Within DFT (r2SCAN), NH4GdP4O12 in C2/c is found to have a magnetisation of 0.34 T. Within DFT (r2SCAN), PdCo2 in No. 164 is found to have a magnetisation of 1.27 T and a spin polarisation at Fermi level of -66 %. Within DFT (r2SCAN), LaCe3B24 in P4/mmm is found to have a magnetisation of 0.14 T. PuNp3Li2S6 in No. 12 was studied in DFT (r2SCAN), where its magnetisation equals 0.81 T and its spin polarisation at Fermi level equals 42 %. Within DFT (r2SCAN), SrSi (strontium monosilicide) in No. 71 is found to have a magnetisation of 0.017 T and a spin polarisation at Fermi level of -10 %. Pu2TlKCl8 in No. 10 was studied in r2SCAN+rVV10, where its magnetisation equals 0.35 T. Sr2Ca6Mn7FeO24 in Amm2 was studied in r2SCAN+U, where its magnetisation equals 0.20 T and its spin polarisation at Fermi level equals 0.0 %. KWF6 in Immm was studied in r2SCAN+U, where its magnetisation equals 0.062 T. Within DFT (r2SCAN), FeCoZn in I4mm is found to have a magnetisation of 1.48 T and a spin polarisation at Fermi level of -62 %. Within DFT (r2SCAN), Fe6NiGaN2 in Fm-3m is found to have a magnetisation of 1.66 T and a spin polarisation at Fermi level of -82 %. Th2Se3 in Pnma was studied in r2SCAN+rVV10, where its magnetisation equals 0.025 T and its spin polarisation at Fermi level equals -28 %. EuCaBr4 in No. 10 was studied in r2SCAN+rVV10, where its magnetisation equals 0.40 T.